Task: estimate the MACE-MPA-0 (machine-learned potential) result for rhombohedral AgInSe₂ (#166) (+0.75% biaxial strain parallel to (112̄0)).
Answer: softest optical mode frequency at q = 0 (negative if unstable) 40.59 cm-1

Q: What does r2SCAN+U give for tetragonal La₂NiO₄ (#139)?
A: The avg. Bader vol. (La) is 18.1 Å3, the avg. Bader vol. (Ni) is 7.9 Å3 and the avg. Bader vol. (O) is 12.6 Å3.

Task: estimate the r2SCAN meta-GGA result for the (10-2) surface of Sc2Tc3Si4 (P21/c).
Answer: γ_surf 2.00 J/m^2

Q: What does r2SCAN meta-GGA give for the Ga(Si)-C(O) associate in alpha-quartz SiO₂ (#154) (remark: C_O–Ga_Si(+1) has rearranged away from the named sites; C_O–Ga_Si can rearrange into a lower defect)?
A: The metastable (2+/+) double donor level above the valence band is 0.33 eV.

Q: What does r2SCAN+rVV10 give for a Pt(110) [Fm3̄m]/Ti₅Si₄(101) [P4₁2₁2] junction?
A: The separation work is 5.71 J/m^2, the shortest nearest-neighbor distance across the interface is 2.29 Å and the Φ(Pt) − Φ(Ti₅Si₄) is 1.05 eV.

Task: estimate the r2SCAN meta-GGA result for the (112̄0) surface plane of hexagonal Ca₂Ni₁₂P₇ (#174) (P-terminated, with Ni (out of NiP) and Ni beneath).
Answer: work function Φ 4.12 eV

Q: What does r2SCAN with HSE06 band edges give for the point defect V(O) in monoclinic Sr₄O(SeO₃)Se₂ (#6) (under growth conditions most conducive to the defect, on the 1a site at (0.88, 0, 0.59)) (remark: further charges may be stable)?
A: The formation energy ΔEf with the Fermi level at the center of the bandgap is 0.71 eV.

Q: What does HSE06 hybrid DFT give for the point defect Sb(Ti) in trigonal ScTiSbO₆ (#163) (remark: further charges may be stable)?
A: The (+/0) donor level above the valence band is 3.92 eV and the (+/0) donor level below the conduction band is 0.51 eV.

Task: estimate the MACE-MPA-0 (machine-learned potential) result for orthorhombic Co₇Cu (#44).
Answer: softest optical mode frequency at q = 0 (negative if unstable) 99.81 cm-1

Task: estimate the DFT (PBE) result for Cs2SnI6 (Fm-3m).
Answer: calculated band-gap energy 0.26 eV

Q: What does rev-vdW-DF2 give for rhombohedral MgCN₂ (#166) ([0001] axis strained by -3%, remaining dimensions unchanged)?
A: The conduction-band effective mass is 0.97 m_e.

Task: estimate the DFT (PBEsol) result for SbNO (P-4).
Answer: softest optical mode frequency at q = 0 (negative if unstable) -25.70 cm-1

Q: What does r2SCAN meta-GGA give for SrCuSF (P4/nmm)?
A: The K0 is 74 GPa.

Q: What does r2SCAN+rVV10 give for triclinic C₁₁H₁₂CuMoN₂O₉P₂ (#2)?
A: The μ_Cu is 0.68 Bohr magnetons.

Task: estimate the HSE06 hybrid DFT result for orthorhombic Na₃POS₃ (#36).
Answer: calculated band-gap energy 4.08 eV

Task: estimate the r2SCAN meta-GGA result for orthorhombic Sc₂Zn₄Al₃ (#64).
Answer: Sc 3d orbital occupancy per atom 2.0, mean energy of the filled scandium 3d states measured from the Fermi level -1.56 eV, Zn 3d orbital occupancy per atom 9.9, mean energy of the filled zinc 3d states measured from the Fermi level -7.79 eV, Al 3p orbital occupancy per atom 3.0 and mean energy of the filled aluminum 3p states measured from the Fermi level -3.43 eV